formula, symmetry, method, remark, result
Al2InGaTe2SeS, Cm, DFT-LDA, -, cell volume V 444.2 Å³; number of formula units Z 2
LiAg2NbSe2S2, P2, PBE0, -, cell volume V (Z = 1) 234.7 Å³
Rh3Sn intermetallic, Fmmm, DFT (PBEsol), doubtful: it relaxed to a cell whose proportions differ from the given one's by over 8%, cell volume V (16 atoms) 238.0 Å³
tin vanadium sulfide SnVS4, R3m, rev-vdW-DF2, -, cell volume V (hexagonal axes) 350.9 Å³; number of atoms in the cell 18; volume per atom 19.50 Å³
Dy2Pd2Pb, P4/mbm, r2SCAN meta-GGA, -, cell volume V 221.5 Å³; number of atoms in the cell 10
SiH3I, P21/c, r²SCAN+rVV10, -, cell volume V 379.4 Å³; number of formula units Z 4; volume per atom 18.97 Å³
Cd3ZnTe2Se2, Amm2, vdW-DF-cx, -, cell volume V 472.5 Å³; number of formula units Z 2
SbAl2P3, P3m1, r2SCAN meta-GGA, -, cell volume V 142.2 Å³; number of formula units Z 1; volume per atom 23.70 Å³
chalcopyrite ZnSiP2, I-42d, vdW-DF, -, cell volume V 328.1 Å³; number of formula units Z 4
cobalt ruthenium silicide Co3RuSi8, Pm-3m, MACE-MPA-0 (machine-learned potential), -, cell volume V 161.4 Å³; number of formula units Z 1
tungsten telluride W5Te8, C2/m, DFT (PBEsol), -, cell volume V (Z = 2) 602.8 Å³; volume per atom 23.19 Å³
cesium barium plutonium oxide CsBa2PuO6, P21/c, r2SCAN meta-GGA, -, cell volume V 392.4 Å³; number of atoms in the cell 20; volume per atom 19.62 Å³
niobium platinum selenide Nb2PtSe7, C2/m, r²SCAN+rVV10, -, cell volume V (Z = 4) 889.2 Å³
Fe3V2Sn3 intermetallic, Ibam, DFT (PBE), -, cell volume V (Z = 4) 518.1 Å³; volume per atom 16.19 Å³
Ga2Al3BSb4As2, Cm, DFT (PBEsol), -, cell volume V (24 atoms) 596.2 Å³
Pb2TeS, P4/mmm, DFT (PBEsol), -, cell volume V (4 atoms) 119.7 Å³
CrMo2Si2C5, P3m1, DFT-LDA, -, cell volume V (10 atoms) 110.5 Å³
In2PbZrO6, R3, r2SCAN meta-GGA, -, cell volume V (hexagonal axes) 415.8 Å³; number of atoms in the cell 30
PtBeGe, C2221, r2SCAN meta-GGA, -, cell volume V 173.6 Å³; number of formula units Z 4
Np2Pd2In intermetallic, P4/mbm, DFT-LDA, not the ground state, cell volume V (Z = 2) 205.6 Å³
gadolinium rhodium boride GdRh3B, Pm-3m, MACE-MPA-0 (machine-learned potential), -, cell volume V (5 atoms) 75.21 Å³; volume per atom 15.04 Å³
K4InIBr4, I4/m, r2SCAN meta-GGA, -, cell volume V (Z = 2) 756.0 Å³
Ti2MoNi intermetallic, Fm-3m, r2SCAN meta-GGA, -, cell volume V (Z = 4) 230.8 Å³
InGaAlBN4, Pm, DFT (PBE), -, cell volume V 86.01 Å³; number of formula units Z 1